Simulation summary

crystal	space group	case	method	remark	result
monoclinic IrCa3SrO6	C2	-	r²SCAN	-	largest spin moment within a sphere 0.46 μB; best other order less best altermagnet -5.6 meV per magnetic atom
FeInF6	P-31c	-	r²SCAN+U	-	mean phonon frequency (Fe) 281 cm-1; mean phonon frequency (In) 179 cm-1; mean phonon frequency (F) 299 cm-1
monoclinic NpCe2La3N6	C2/m	-	r²SCAN	-	sizes of spin moments (with spin-orbit coupling, Ce) 0.51 μB; sizes of spin moments (with spin-orbit coupling, Np) 2.52 μB
AgCu2MnSe4	I-42m	-	r²SCAN	-	magnetisation 0.13 T; spin polarisation at Fermi level 70 %
GeSbSe	Pnna	-	r²SCAN+rVV10	-	layer electron affinity 3.66 eV; layer thickness between outermost nuclei 3.38 Å; layer spacing in the crystal 6.18 Å; shortest contact between layers 3.70 Å
tetragonal PbCoRh2	I4/mmm	-	PBEsol+DMFT	-	largest lasting moment of a d shell in the paramagnet 1.829 μB; largest instantaneous moment of a d shell 1.974 μB
orthorhombic FeRaO2Br	Cmcm	-	r²SCAN+U shifted to the HSE06 gap	-	refractive index at long wavelengths 1.88; electronic permittivity 3.55; refractive index at 589 nm 1.95; birefringence at long wavelengths 0.143; birefringence at 589 nm 0.173; onset of direct absorption at 1 per μm 3.20 eV
Na2ThBr6	Pnnm	-	r²SCAN+rVV10	-	nearest neighbours (Th–Br) 2.84 Å; nearest neighbours (Na–Br) 2.91 Å
orthorhombic ZnHgBe2SeTe3	Pmm2	-	PBEsol	doubtful	static dielectric constant 13
tetragonal GaFe4Hf5	P4/mmm	-	r²SCAN	-	magnetic moment 0.2 μB/atom
tetragonal Pd2Mg2Y	I4/mmm	-	r²SCAN	-	mean Bader charge (Y) 1.77 e; mean Bader charge (Mg) 1.45 e; mean Bader charge (Pd) -2.34 e
CoPdAs6	C2/m	Ge substituting for As (site 3 of 4), 1 in 24	r²SCAN	-	density of states within about 0.4 eV of the Fermi level 0.341 states/eV per atom
monoclinic In2HgCu2S5	Cm	Hg_In defect, 2a site (0.79, 0, 0.81), most favorable growth conditions for the defect	r²SCAN with HSE06 band edges	-	formation energy with Fermi level in mid gap 0.17 eV
SiO2	Ibam	-1.2% uniaxial strain along [100]	PBEsol	-	energy relative to the unstrained cell 0.217 meV/atom; uniaxial stress, positive in tension -0.447 GPa
tetragonal Hf2Mg	I4/mmm	-	r²SCAN	-	interband ε2 (0.5 eV) 34; interband ε2 (0.75 eV) 39; interband ε2 (1 eV) 38; interband ε2 (1.25 eV) 32; interband ε2 (1.5 eV) 28; interband ε2 (2 eV) 26
rhombohedral BaSnF6 (barium hexafluorostannate)	R-3	-	r²SCAN	-	strongest Raman line 575 cm-1; strongest Raman line percent of area 55; strongest Raman line efficiency 60 ×10⁻⁹ per cm per sr; total Raman efficiency 110 ×10⁻⁹ per cm per sr; mean electronic permittivity 2.33
La2AgZn3	P-6m2	-	r²SCAN	-	volume 23 Å³/atom
Ni3OF5	P2/m	-	r²SCAN+U	-	mean Bader basin volume (Ni) 8.6 Å³; mean Bader basin volume (O) 12.3 Å³; mean Bader basin volume (F) 12.2 Å³
W3Te2Se4	P-6m2	-	HSE06 + spin-orbit coupling	-	undoped Seebeck coefficient with scattering by density of states (600 K) 70 μV/K; undoped Seebeck coefficient with scattering by density of states (900 K) 6 μV/K
vacancy-ordered double perovskite Cs2HfBr6	Fm-3m	-	PBEsol+D3(BJ)-ATM	-	lowest optical phonon at the zone centre (negative if imaginary) 37.66 cm⁻¹; mean electronic relative permittivity 3.845; long-wavelength refractive index (mean over directions) 1.961; birefringence (extraordinary less ordinary index) 0.000
Na2HgGe2S6	Cc	-	r²SCAN	-	formation energy -0.7 eV/atom
rhombohedral InNaSe2	R3m	-	PET-OMat-S (machine-learned potential)	-	formation energy -0.8 eV/atom
tetragonal HgCu2SiS4	I-42m	-	r²SCAN	-	bulk modulus 81 GPa
orthorhombic Nb2S2ICl	Imm2	-	r²SCAN	-	electron mass (along a) 0.67 m_e; electron mass (along c) 4.3 m_e; electron mass (along b) 8.4 m_e